{"formula": "HfZrBiAs", "sg": "P-6m2", "xc": "r²SCAN", "principal component of the electric field gradient at the hafnium site [×10²¹ V/m²]": -4.77, "Hf quadrupolar asymmetry parameter ηQ": 0.00, "absolute value of the nuclear quadrupole coupling constant of hafnium [MHz]": 389, "frequency of the uppermost Hf NQR line [MHz]": 83.3, "principal component of the electric field gradient at the zirconium site [×10²¹ V/m²]": -1.93, "Zr quadrupolar asymmetry parameter ηQ": 0.00}
{"formula": "tetragonal Ca2MgAu2", "sg": "P4/mbm, no. 127", "xc": "r²SCAN", "principal component of the electric field gradient at the calcium site [×10²¹ V/m²]": 1.57, "Ca quadrupolar asymmetry parameter ηQ": 0.64, "absolute value of the nuclear quadrupole coupling constant of calcium [MHz]": 1.55, "frequency of the uppermost Ca NQR line [MHz]": 0.318, "principal component of the electric field gradient at the magnesium site [×10²¹ V/m²]": 1.17, "Mg quadrupolar asymmetry parameter ηQ": 0.00}
{"formula": "hexagonal ZrGaAl", "sg": "P-6m2, no. 187", "xc": "r²SCAN", "principal component of the electric field gradient at the zirconium site [×10²¹ V/m²]": -4.23, "Zr quadrupolar asymmetry parameter ηQ": 0.00, "absolute value of the nuclear quadrupole coupling constant of zirconium [MHz]": 18.0, "frequency of the uppermost Zr NQR line [MHz]": 5.39, "principal component of the electric field gradient at the gallium site [×10²¹ V/m²]": 2.10, "Ga quadrupolar asymmetry parameter ηQ": 0.00}
{"formula": "tetragonal Ca2Zn3Ga4Al", "sg": "P-4m2, no. 115", "xc": "r²SCAN", "principal component of the electric field gradient at the calcium site [×10²¹ V/m²]": 1.17, "Ca quadrupolar asymmetry parameter ηQ": 0.07, "absolute value of the nuclear quadrupole coupling constant of calcium [MHz]": 1.15, "frequency of the uppermost Ca NQR line [MHz]": 0.247, "principal component of the electric field gradient at the aluminum site [×10²¹ V/m²]": -1.32, "Al quadrupolar asymmetry parameter ηQ": 0.00}
{"formula": "TlGaBr3", "sg": "P21/c", "xc": "r²SCAN+rVV10", "principal component of the electric field gradient at the thallium site [×10²¹ V/m²]": -5.71, "Tl quadrupolar asymmetry parameter ηQ": 0.94, "principal component of the electric field gradient at the gallium site [×10²¹ V/m²]": -9.11, "Ga quadrupolar asymmetry parameter ηQ": 0.24, "absolute value of the nuclear quadrupole coupling constant of gallium [MHz]": 37.7, "frequency of the uppermost Ga NQR line [MHz]": 19.0}
{"formula": "Cs2EuCl4", "sg": "I4/mmm", "xc": "r²SCAN+rVV10", "principal component of the electric field gradient at the cesium site [×10²¹ V/m²]": -3.50, "Cs quadrupolar asymmetry parameter ηQ": 0.00, "absolute value of the nuclear quadrupole coupling constant of cesium [MHz]": 0.290, "frequency of the uppermost Cs NQR line [MHz]": 0.062, "principal component of the electric field gradient at the europium site [×10²¹ V/m²]": -1.75, "Eu quadrupolar asymmetry parameter ηQ": 0.00}
{"formula": "monoclinic Sr2LaBiO6", "sg": "C2/m, no. 12", "xc": "r²SCAN", "principal component of the electric field gradient at the strontium site [×10²¹ V/m²]": -5.53, "Sr quadrupolar asymmetry parameter ηQ": 0.72, "absolute value of the nuclear quadrupole coupling constant of strontium [MHz]": 40.8, "frequency of the uppermost Sr NQR line [MHz]": 6.50, "principal component of the electric field gradient at the lanthanum site [×10²¹ V/m²]": -7.65, "La quadrupolar asymmetry parameter ηQ": 0.16}
{"formula": "orthorhombic TiRuRhIr", "sg": "Pmmm, no. 47", "xc": "r²SCAN", "principal component of the electric field gradient at the rhodium site [×10²¹ V/m²]": -4.03, "Rh quadrupolar asymmetry parameter ηQ": 0.94}
{"formula": "tetragonal NbPd3Al2", "sg": "P4/mmm, no. 123", "xc": "r²SCAN", "principal component of the electric field gradient at the niobium site [×10²¹ V/m²]": -0.93, "Nb quadrupolar asymmetry parameter ηQ": 0.00, "absolute value of the nuclear quadrupole coupling constant of niobium [MHz]": 7.17, "frequency of the uppermost Nb NQR line [MHz]": 1.20, "principal component of the electric field gradient at the aluminum site [×10²¹ V/m²]": -0.07, "Al quadrupolar asymmetry parameter ηQ": 0.00}
{"formula": "VCu3Zn2", "sg": "P4/mmm", "xc": "r²SCAN", "principal component of the electric field gradient at the vanadium site [×10²¹ V/m²]": 0.37, "V quadrupolar asymmetry parameter ηQ": 0.00, "absolute value of the nuclear quadrupole coupling constant of vanadium [MHz]": 0.467, "frequency of the uppermost V NQR line [MHz]": 0.100, "principal component of the electric field gradient at the zinc site [×10²¹ V/m²]": -0.93, "Zn quadrupolar asymmetry parameter ηQ": 0.00}
{"formula": "tetragonal Fr4TiSe4", "sg": "I-42m, no. 121", "xc": "r²SCAN+rVV10", "principal component of the electric field gradient at the francium site [×10²¹ V/m²]": 11.9, "Fr quadrupolar asymmetry parameter ηQ": 0.57, "principal component of the electric field gradient at the titanium site [×10²¹ V/m²]": -0.155, "Ti quadrupolar asymmetry parameter ηQ": 0.00, "absolute value of the nuclear quadrupole coupling constant of titanium [MHz]": 0.924, "frequency of the uppermost Ti NQR line [MHz]": 0.198}
{"formula": "Y8CP3Se3", "sg": "R-3m", "xc": "r²SCAN", "principal component of the electric field gradient at the carbon site [×10²¹ V/m²]": 0.13, "C quadrupolar asymmetry parameter ηQ": 0.00, "principal component of the electric field gradient at the phosphorus site [×10²¹ V/m²]": 0.67, "P quadrupolar asymmetry parameter ηQ": 0.65, "principal component of the electric field gradient at the selenium site [×10²¹ V/m²]": 1.03, "Se quadrupolar asymmetry parameter ηQ": 0.43}
{"formula": "triclinic LiCo2TeO6", "sg": "P1, no. 1", "xc": "r²SCAN+U", "principal component of the electric field gradient at the lithium site [×10²¹ V/m²]": 0.113, "Li quadrupolar asymmetry parameter ηQ": 0.42, "absolute value of the nuclear quadrupole coupling constant of lithium [MHz]": 0.109, "frequency of the uppermost Li NQR line [MHz]": 0.056, "principal component of the electric field gradient at the tellurium site [×10²¹ V/m²]": 2.43, "Te quadrupolar asymmetry parameter ηQ": 0.99}
{"formula": "Ca2In5Sn5", "sg": "P-1", "xc": "r²SCAN", "principal component of the electric field gradient at the calcium site [×10²¹ V/m²]": 0.83, "Ca quadrupolar asymmetry parameter ηQ": 0.48, "absolute value of the nuclear quadrupole coupling constant of calcium [MHz]": 0.821, "frequency of the uppermost Ca NQR line [MHz]": 0.172}
{"formula": "orthorhombic Tl2BaIrO6", "sg": "Pmn21, no. 31", "xc": "r²SCAN", "principal component of the electric field gradient at the thallium site [×10²¹ V/m²]": -15.2, "Tl quadrupolar asymmetry parameter ηQ": 0.17, "principal component of the electric field gradient at the barium site [×10²¹ V/m²]": -17.7, "Ba quadrupolar asymmetry parameter ηQ": 0.56, "absolute value of the nuclear quadrupole coupling constant of barium [MHz]": 101, "frequency of the uppermost Ba NQR line [MHz]": 53.2}
{"formula": "tetragonal LiThNS", "sg": "P4/nmm, no. 129", "xc": "r²SCAN", "principal component of the electric field gradient at the sulfur site [×10²¹ V/m²]": -1.22, "S quadrupolar asymmetry parameter ηQ": 0.00, "absolute value of the nuclear quadrupole coupling constant of sulfur [MHz]": 2.04, "frequency of the uppermost S NQR line [MHz]": 1.02}
{"formula": "Nd3MnBi5", "sg": "P63/mcm", "xc": "r²SCAN+rVV10", "principal component of the electric field gradient at the manganese site [×10²¹ V/m²]": 0.35, "Mn quadrupolar asymmetry parameter ηQ": 0.00, "absolute value of the nuclear quadrupole coupling constant of manganese [MHz]": 2.77, "frequency of the uppermost Mn NQR line [MHz]": 0.830}
{"formula": "rhombohedral Ba4RhRe2O12", "sg": "R3m, no. 160", "xc": "r²SCAN", "principal component of the electric field gradient at the rhodium site [×10²¹ V/m²]": 0.22, "Rh quadrupolar asymmetry parameter ηQ": 0.00}
{"formula": "monoclinic C4H2O4Pb", "sg": "P21/c, no. 14", "xc": "r²SCAN+rVV10", "principal component of the electric field gradient at the lead site [×10²¹ V/m²]": -18.8, "Pb quadrupolar asymmetry parameter ηQ": 0.82}
{"formula": "tetragonal Cu4AlS4", "sg": "I-42m, no. 121", "xc": "r²SCAN", "principal component of the electric field gradient at the aluminum site [×10²¹ V/m²]": 0.12, "Al quadrupolar asymmetry parameter ηQ": 0.00, "absolute value of the nuclear quadrupole coupling constant of aluminum [MHz]": 0.442, "frequency of the uppermost Al NQR line [MHz]": 0.132, "principal component of the electric field gradient at the sulfur site [×10²¹ V/m²]": 4.22, "S quadrupolar asymmetry parameter ηQ": 0.04}
{"formula": "TlMnGeCl6", "sg": "P312", "xc": "r²SCAN+U+rVV10", "principal component of the electric field gradient at the thallium site [×10²¹ V/m²]": -4.98, "Tl quadrupolar asymmetry parameter ηQ": 0.00, "principal component of the electric field gradient at the manganese site [×10²¹ V/m²]": 0.47, "Mn quadrupolar asymmetry parameter ηQ": 0.00, "absolute value of the nuclear quadrupole coupling constant of manganese [MHz]": 3.75, "frequency of the uppermost Mn NQR line [MHz]": 1.12}
{"formula": "rhombohedral W2CrMn3", "sg": "R-3m, no. 166", "xc": "r²SCAN", "principal component of the electric field gradient at the tungsten site [×10²¹ V/m²]": -11.8, "W quadrupolar asymmetry parameter ηQ": 0.00, "principal component of the electric field gradient at the chromium site [×10²¹ V/m²]": -1.71, "Cr quadrupolar asymmetry parameter ηQ": 0.00, "absolute value of the nuclear quadrupole coupling constant of chromium [MHz]": 6.21, "frequency of the uppermost Cr NQR line [MHz]": 3.11}
{"formula": "hexagonal ordered Rb2.5Na0.5As", "sg": "P63/mmc, no. 194", "xc": "r²SCAN+rVV10", "principal component of the electric field gradient at the sodium site [×10²¹ V/m²]": -3.88, "Na quadrupolar asymmetry parameter ηQ": 0.00, "absolute value of the nuclear quadrupole coupling constant of sodium [MHz]": 9.76, "frequency of the uppermost Na NQR line [MHz]": 4.88, "principal component of the electric field gradient at the arsenic site [×10²¹ V/m²]": 2.49, "As quadrupolar asymmetry parameter ηQ": 0.00}
{"formula": "orthorhombic La2ScZn", "sg": "Imm2, no. 44", "xc": "r²SCAN", "principal component of the electric field gradient at the scandium site [×10²¹ V/m²]": 2.86, "Sc quadrupolar asymmetry parameter ηQ": 0.26, "absolute value of the nuclear quadrupole coupling constant of scandium [MHz]": 15.2, "frequency of the uppermost Sc NQR line [MHz]": 3.24, "principal component of the electric field gradient at the zinc site [×10²¹ V/m²]": -1.02, "Zn quadrupolar asymmetry parameter ηQ": 0.17}